DFT results

According to r2SCAN shifted to the HSE06 gap, monoclinic yttrium disulfide (#12) has an index of refraction along b at a wavelength of 589 nm of 2.42, a principal index of refraction at λ = 589 nm with vibration direction 29° from c of 2.47 and an index of refraction at 589 nm along a principal axis tilted 23° from a of 2.83. At the r2SCAN+rVV10 shifted to the HSE06 gap level, monoclinic C7H6CoN4 (#15) shows an index of refraction along b at a wavelength of 589 nm of 1.63, a principal index of refraction at λ = 589 nm with vibration direction 48° from c of 1.67 and an index of refraction at 589 nm along a principal axis tilted 20° from a of 1.81. According to r2SCAN+rVV10 shifted to the HSE06 gap, triclinic Na5P3O10·6H2O (#2) has a principal refractive index at 589 nm approximately along b* of 1.48, a refractive index at 589 nm for light polarized nearly perpendicular to the ab plane of 1.48 and an index of refraction at 589 nm along a principal axis tilted 8° from a of 1.49. At the r2SCAN+rVV10 shifted to the HSE06 gap level, monoclinic Mn(C4H4N2)2(SeCN)2 (#12) shows a principal index of refraction at λ = 589 nm with vibration direction 31° from c of 1.71, an index of refraction along b at a wavelength of 589 nm of 1.77 and an index of refraction at 589 nm along a principal axis tilted 58° from a of 2.32.